DFT results

- PdV2O6 (C2/c): HSE06 + spin-orbit coupling intrinsic conductivity normalised by the scattering time τ along the axis of highest σ at 900 K 5.1e-05 ×10¹⁸ per Ω m s, undoped electrical conductivity over relaxation time along the second principal axis at 900 K 1.3e-05 ×10¹⁸ per Ω m s, smallest principal value of intrinsic σ/τ at 900 K 1.2e-05 ×10¹⁸ per Ω m s
- Zr2NiRuBi2 (I-42d): HSE06 + spin-orbit coupling σ_aa/τ at zero doping and T = 600 K 0.0090 ×10¹⁸ per Ω m s, σ_aa/τ at zero doping and T = 900 K 0.16 ×10¹⁸ per Ω m s, intrinsic σ/τ along c at 600 K 0.0063 ×10¹⁸ per Ω m s, intrinsic σ/τ along c at 900 K 0.10 ×10¹⁸ per Ω m s
- K₂CuP (Cmcm): r2SCAN + spin-orbit coupling (remark: The undoped crystal's own electrons and holes change the coefficient by 10 μV/K or more up to 10¹⁸ per cm³ at 900 K, and the second set's often at heavier doping and lower temperature too. Those values hang on the gap, and on giving electrons and holes the same relaxation time. r2SCAN usually makes a gap too narrow. HSE06 gives these bands a gap of 1.88 eV) undoped electrical conductivity over relaxation time at 900 K 0.0034 ×10¹⁸ per Ω m s
- Si2Te (Cmcm): HSE06 + spin-orbit coupling intrinsic σ/τ along c at 300 K 0.37 ×10¹⁸ per Ω m s, intrinsic σ/τ along c at 600 K 1.3 ×10¹⁸ per Ω m s, intrinsic σ/τ along c at 900 K 2.7 ×10¹⁸ per Ω m s